We ran PBE on Cd2InVAs4 in I-4, No. 82 and found that its volume of the unit cell is 436.0 Å³ and its number of formula units Z is 2.
When wurtzite ZnTe in P63mc is calculated with HSE06, the volume of the unit cell (4 atoms) is 115.9 Å³ and the volume per atom is 28.99 Å³.
When Cd2SPo in I-42d, No. 122 is calculated with WC, the volume of the unit cell is 489.4 Å³, the number of formula units Z is 4 and the volume per atom is 30.59 Å³.
We ran PBE on TaGe in F-43m, No. 216 and found that its volume of the unit cell (8 atoms) is 201.0 Å³ and its volume per atom is 25.13 Å³.
When W3Se4STe in P1 is calculated with r2SCAN+D3(BJ), the volume of the unit cell (9 atoms) is 189.2 Å³ and the volume per atom is 21.02 Å³.
We ran PBEsol on Ga6AlP3As4 in Imm2, No. 44 and found that its volume of the unit cell (28 atoms) is 604.3 Å³ and its volume per atom is 21.58 Å³.
We ran r²SCAN on Ba8PtSi2O14 in C2/m, No. 12 and found that its volume of the unit cell is 843.0 Å³ and its number of atoms in the cell is 50.
We ran r2SCAN+U on hexavanadium tridecaoxide in Cm, No. 8 and found that its volume of the unit cell is 435.5 Å³ and its number of atoms in the cell is 38.